{"compound": "C₂₆H₁₂Cl₄GaSe₁₄", "space_group": "P2₁/m", "method": "r²SCAN+D3(BJ)", "unit cell volume (114 atoms) [Å³]": 1896, "volume per atom [Å³]": 16.63}
{"compound": "InGa6ScN8", "space_group": "P-42m", "method": "GFN1-xTB (tight binding)", "conventional cell volume [Å³]": 204.2, "number of atoms in the cell": 16, "volume per atom [Å³]": 12.76}
{"compound": "Al₂BaS₄", "space_group": "P4/nbm", "method": "r2SCAN", "unit cell volume (Z = 2) [Å³]": 360.6, "volume per atom [Å³]": 25.76}
{"compound": "PtFe₂", "space_group": "I4₁/amd", "method": "r2SCAN", "conventional cell volume [Å³]": 321.1, "number of formula units Z": 8, "volume per atom [Å³]": 13.38}
{"compound": "LiBF4", "space_group": "Cmcm", "method": "r2SCAN", "unit cell volume [Å³]": 240.2, "number of formula units Z": 4, "volume per atom [Å³]": 10.01}
{"compound": "GaInPAs", "space_group": "Cm", "method": "PBEsol+D3", "volume of the unit cell [Å³]": 383.5, "number of formula units Z": 4}
{"compound": "BiLuLaO₂", "space_group": "Imma", "method": "r²SCAN+rVV10", "unit-cell volume [Å³]": 843.6, "number of atoms in the cell": 40}
{"compound": "I₂Cl", "space_group": "C2", "method": "r²SCAN+rVV10", "conventional cell volume [Å³]": 447.4, "number of formula units Z": 4}
{"compound": "Al₃SrSi", "space_group": "I4mm", "method": "r2SCAN", "conventional cell volume [Å³]": 212.1, "number of atoms in the cell": 10, "volume per atom [Å³]": 21.21}
{"compound": "MoW₂NbS₈", "space_group": "Pm", "method": "r²SCAN+D3(BJ)", "unit-cell volume (Z = 1) [Å³]": 217.4}
{"compound": "InAgPdMg", "space_group": "F4̄3m", "method": "r2SCAN", "cell volume [Å³]": 280.8, "number of atoms in the cell": 16}
{"compound": "NbTiNO₃", "space_group": "P2₁", "method": "MACE-MPA-0 (machine-learned potential)", "conventional cell volume (12 atoms) [Å³]": 128.0, "volume per atom [Å³]": 10.66}